DFT results

Task: estimate the PET-OMat-S (machine-learned potential) result for Ta3NbW2Ru2 (space group Pmm2).
Answer: shear modulus (Hill average) 99.19 GPa, Young's modulus (Hill average) 261.6 GPa, Poisson's ratio (Hill average) 0.319, longitudinal speed of sound in a polycrystal 4.967 km/s, transverse speed of sound in a polycrystal 2.562 km/s and elastic Debye temperature 335.1 K

Q: What does r2SCAN give for orthorhombic YRhGe (space group Pnma)?
A: The root mean square Fermi speed is 0.41 ×10⁶ m/s, the coupling weighted logarithmic mean phonon energy is 14 meV, the coupling weighted root mean square phonon energy is 16 meV, the lambda times mean square phonon energy is 100 meV², the phonon energy below which half of lambda lies is 14 meV and the highest phonon energy is 30 meV.

Task: estimate the r2SCAN result for MnPa4O10 (space group I4/m).
Answer: elastic constant (C11) 350 GPa, elastic constant (C12) 137 GPa, elastic constant (C13) 105 GPa, elastic constant (C33) 369 GPa, elastic constant (C44) 50.3 GPa and elastic constant (C66) 84.8 GPa

Task: estimate the RPA@PBEsol result for tetragonal Co5NiAl2 (space group I4/mmm) (remark: doubtful: it includes the strain energy of another functional's geometry).
Answer: formation energy -0.21 eV/atom

Task: estimate the r2SCAN+rVV10 result for Ba5Te4Se (space group Immm) (at 300 K).
Answer: frequency below which heat is carried (50%) 45 cm-1 and frequency below which heat is carried (90%) 82 cm-1

Q: What does r2SCAN give for cubic SrMg4Sc (space group F-43m) (uniaxial [110] strain of +0.8%)?
A: The density is 2.349 g/cm³, the mean distance to the nearest neighbour is 3.210 Å, the shortest distance from Sc to its first shell of neighbours is 3.563 Å, the longest distance from Sc to its first shell of neighbours is 3.759 Å and the mean transverse strain is -0.173 %.

Q: What does HSE06 give for YAg2Ga2 (space group I4/mmm) (at 2.5 GPa)?
A: The theoretical band gap is 0.00 eV.

Task: estimate the r2SCAN result for orthorhombic SrSc2Ga4 (space group Immm).
Answer: permittivity at 633 nm (ε1) 0.75 and permittivity at 633 nm (ε2) 14

Q: What does PBEsol give for tetragonal Ca3PClBr2 (space group P4/mmm)?
A: The electron effective mass is 0.39 m_e.

Q: What does SevenNet-l3i5 (machine-learned potential) give for Hf2WN3 (space group I4/mmm) (remark: without LO-TO splitting)?
A: The highest zone-center phonon is 578 cm-1.

Q: What does r2SCAN+U+rVV10 give for monoclinic Mo2NCl8 (space group P2/c)?
A: The Neel temperature is 11 K, the mean field temperature is 32 K, the Curie Weiss temperature is -23 K, the magnon bandwidth is 19 meV, the fastest magnon speed is 10 km/s and the slowest magnon speed is 3.1 km/s.

Q: What does r2SCAN with HSE06 band edges give for N_O in monoclinic AgAuO2 (space group P2_1/c)?
A: The zero phonon line (hole capture at charge -1) is 1.36 eV, the relaxation energy (hole capture at charge -1) is 0.15 eV, the mean phonon energy (hole capture at charge -1) is 36 meV, the lower bound on the Huang Rhys factor (hole capture at charge -1) is 4.0, the classical barrier to nonradiative capture (hole capture at charge -1) is 2.53 eV and the emission peak if radiative (hole capture at charge -1) is 1.21 eV.

Q: What does HSE06 give for N_O in monoclinic LaY3O6 (space group C2) (4c site (0.16, 0.41, 0.02)) (remark: further charges may be stable)?
A: The transition level above valence band (+2/0) is 1.80 eV, the transition level below conduction band (+2/0) is 3.39 eV, the transition level above valence band (0/-1) is 2.28 eV and the transition level below conduction band (0/-1) is 2.91 eV.

Task: estimate the PBEsol+D3 result for tetragonal Cs2SrCl4 (space group I4/mmm).
Answer: electron effective mass 0.41 m_e

Task: estimate the r2SCAN result for cotunnite-type CaH2.
Answer: electron Frohlich coupling 1.56, electron polaron binding 203 meV, electron polaron mass 1.2 m_e and mean longitudinal polar phonon 127 meV

Q: What does r2SCAN with HSE06 band edges give for Ga on Cu's site in chalcopyrite CuGaSe2 (space group I-42d)?
A: The unpaired electrons (charge +2) is 0.00, the unpaired electrons (charge +1) is 1 and the unpaired electrons (charge 0) is 0.00.